MACE-MPA-0 (machine-learned potential) predicts that Mo₃Ag in Pm3̄m has a lowest optical phonon at the zone centre (negative if imaginary) of 116.6 cm⁻¹.
at 0 K, r2SCAN predicts that NaCaIrH₆ in F4̄3m has a largest clamped Pockels coefficient r of 3.80 pm/V, a clamped n³r in the best direction of 26.6 pm/V and a largest clamped n³r over the permittivity along the field of 3.26 pm/V.